| Compound | Symmetry | Functional | Result |
|---|---|---|---|
| O12Sc2WY4 | P1 | PET-MAD-S 1.6 (machine-learned potential) | volume of the unit cell (Z = 1) 243.5 Å³; volume per atom 12.82 Å³ |
| Pt | I4/mmm | DFT (PBEsol) | volume of the unit cell 30.39 Å³; number of atoms in the cell 2 |
| CsRbTiO3 | C2/c | DFT (r2SCAN) | volume of the unit cell 463.7 Å³; number of atoms in the cell 24 |
| UCm6O12 | R-3 | DFT (r2SCAN) | volume of the unit cell (hexagonal axes, 57 atoms) 878.9 Å³ |
| Pb3Zr | Pm-3m | DFT (PBE) | volume of the unit cell 110.5 Å³; number of formula units Z 1 |
| CdHgSe4Zn2 | I-4 | DFT (PBEsol) | volume of the unit cell 402.9 Å³; number of formula units Z 2; volume per atom 25.18 Å³ |
| AgAlTe2 | R-3m | PET-OMat-S+D3(BJ) (machine-learned potential) | volume of the unit cell (hexagonal axes) 349.1 Å³; number of atoms in the cell 12; volume per atom 29.10 Å³ |
| ClTl | Fm-3m | DFT (PBEsol) | volume of the unit cell (8 atoms) 251.8 Å³ |
| Ba2LaTaO6 | I4/m | r²SCAN+rVV10 | volume of the unit cell (20 atoms) 320.2 Å³ |
| AsGaIn2P2 | Imm2 | PET-OMAD-S (machine-learned potential) | volume of the unit cell (12 atoms) 293.5 Å³; volume per atom 24.46 Å³ |
| Cu2PdPt5 | I4/mmm | DFT (PBEsol) | volume of the unit cell (Z = 2) 225.8 Å³; volume per atom 14.11 Å³ |
| RuCoGeSi | P21 | MACE-MPA-0 (machine-learned potential) | volume of the unit cell 102.6 Å³; number of formula units Z 2; volume per atom 12.83 Å³ |
| MoPt2 | Immm | PET-OMat-S (machine-learned potential) | volume of the unit cell 92.17 Å³; number of atoms in the cell 6; volume per atom 15.36 Å³ |
| BaAu3 | R-3m | vdW-DF-cx | volume of the unit cell (hexagonal axes) 303.6 Å³; number of atoms in the cell 12 |
| Ni2Sb3As3 | R-3 | DFT (r2SCAN) | volume of the unit cell (hexagonal axes) 1010 Å³; number of formula units Z 6; volume per atom 21.05 Å³ |
| AgSScSe | R3m | DFT (r2SCAN) | volume of the unit cell (hexagonal axes, Z = 3) 268.7 Å³; volume per atom 22.39 Å³ |
| HgI6Pt2 | P-1 | r²SCAN+rVV10 | volume of the unit cell 313.7 Å³; number of formula units Z 1 |
| SrNi2Si | Pmmn | DFT (PBE) | volume of the unit cell 150.2 Å³; number of formula units Z 2; volume per atom 18.77 Å³ |
| Mo3Nb4Pt | Pmmm | MACE-MPA-0 (machine-learned potential) | volume of the unit cell 135.1 Å³; number of atoms in the cell 8 |
| Ge4SSeTe2 | Cmmm | DFT (r2SCAN) | volume of the unit cell (16 atoms) 383.0 Å³ |
| LaNb2O8Y | P2 | PET-OMat-S (machine-learned potential) | volume of the unit cell 160.5 Å³; number of atoms in the cell 12 |
| HfPdSi | Pnma | SevenNet-l3i5 (machine-learned potential) | volume of the unit cell 195.7 Å³; number of formula units Z 4 |
| AlCuSTe | I2_12_12_1 | DFT (LDA) | volume of the unit cell (Z = 4) 346.7 Å³ |
| BiS3Sb | P2_1/m | hybrid DFT (HSE06) | volume of the unit cell (Z = 2) 266.7 Å³ |
| Mg2O8Pb3 | P6_3mc | hybrid DFT (HSE06) | volume of the unit cell 342.2 Å³; number of formula units Z 2; volume per atom 13.16 Å³ |
| monoclinic GaSe2Tl | - | DFT (r2SCAN) | volume of the unit cell 1832 Å³; number of formula units Z 16 |
| Co2S2SeSn | C2/m | DFT (r2SCAN) | volume of the unit cell 403.6 Å³; number of atoms in the cell 24; volume per atom 16.82 Å³ |
| In2Te3 | P3m1 | r²SCAN+rVV10 | volume of the unit cell 183.3 Å³; number of atoms in the cell 5 |
| CoGe2Ni | Pmc2_1 | PET-MAD-S 1.6 (machine-learned potential) | volume of the unit cell 104.4 Å³; number of atoms in the cell 8; volume per atom 13.06 Å³ |
| CaSc2HfO6 | R32 | DFT (PBE) | volume of the unit cell (hexagonal axes, 30 atoms) 377.1 Å³ |
| ordered ZnSe0.75Te0.25 | Pmm2 | DFT (r2SCAN) | volume of the unit cell 192.9 Å³; number of atoms in the cell 8 |
| Re3Si4 | I4/mmm | DFT (r2SCAN) | volume of the unit cell (14 atoms) 181.8 Å³ |